| crystal | space group | functional | remark | result |
|---|---|---|---|---|
| MoSTe | R3m | r²SCAN+rVV10 | - | conventional cell volume (hexagonal axes, 9 atoms) 192.0 Å³ |
| zinc-blende HgSe | F-43m | DFT (PBE) | - | conventional cell volume 248.4 Å³; number of atoms in the cell 8 |
| Ag2Co3F8 | C2/m | r²SCAN+U | - | conventional cell volume 363.5 Å³; number of atoms in the cell 26 |
| GaAl3P3As | R3m | GFN1-xTB (tight binding) | - | conventional cell volume (hexagonal axes) 520.3 Å³; number of formula units Z 3; volume per atom 21.68 Å³ |
| BaMgGa3 | I-4m2 | r²SCAN+rVV10 | - | conventional cell volume 233.3 Å³; number of formula units Z 2 |
| Bi6O8S | R-3 | HSE06 hybrid DFT | - | conventional cell volume (hexagonal axes) 868.0 Å³; number of atoms in the cell 45 |
| V2MoO7 | P21/c | r²SCAN+U+rVV10 | - | conventional cell volume (Z = 4) 423.2 Å³ |
| SnSSe | I41md | PET-OMat-S (machine-learned potential) | - | conventional cell volume (Z = 8) 625.0 Å³ |
| Na2AgAsS4 | I-4 | HSE06 hybrid DFT | - | conventional cell volume 375.6 Å³; number of atoms in the cell 16; volume per atom 23.47 Å³ |
| LaPdAs | P-6m2 | DFT (PBEsol) | - | conventional cell volume (Z = 1) 65.29 Å³; volume per atom 21.76 Å³ |
| SrPtBi | P-6m2 | r²SCAN+rVV10 | - | conventional cell volume 82.56 Å³; number of atoms in the cell 3 |
| ScNb | P-6m2 | MACE-MPA-0 (machine-learned potential) | - | conventional cell volume (Z = 1) 40.76 Å³ |
| In2AlSb3 | Pmmn | DFT (PBEsol) | - | conventional cell volume 308.6 Å³; number of formula units Z 2 |
| Zr2Fe2Co15 | R-3m | r2SCAN meta-GGA | - | conventional cell volume (hexagonal axes) 692.6 Å³; number of formula units Z 3 |
| CsMoSeO6 | P312 | SOGGA | - | conventional cell volume (9 atoms) 150.9 Å³ |
| PbSnSTe | R3m | PET-OMat-S (machine-learned potential) | - | conventional cell volume (hexagonal axes) 359.9 Å³; number of formula units Z 3; volume per atom 29.99 Å³ |
| Ra2CuV2F12 | P1 | r²SCAN+U | - | conventional cell volume 240.9 Å³; number of formula units Z 1 |
| TlSe-type TlInTe2 | - | r²SCANh | - | conventional cell volume (Z = 4) 544.2 Å³ |
| KBiO2 | P4mm | revPBE+D3(BJ) | - | conventional cell volume 69.05 Å³; number of atoms in the cell 4; volume per atom 17.26 Å³ |
| BaU2S4 | I-42d | DFT (PBE) | - | conventional cell volume (28 atoms) 644.8 Å³ |
| Ti3TaNb2W3Al3 | Cmm2 | HSE06 hybrid DFT | - | conventional cell volume 392.7 Å³; number of atoms in the cell 24 |
| Ga2Al4P3As3 | Pm | GFN1-xTB (tight binding) | - | conventional cell volume (12 atoms) 263.3 Å³ |
| Li2BiAsF12 | P-1 | PET-MAD-S 1.6 (machine-learned potential) | - | conventional cell volume (16 atoms) 200.6 Å³ |
| WSb | P63/mmc | DFT (PBEsol) | doubtful | conventional cell volume 84.52 Å³; number of atoms in the cell 4 |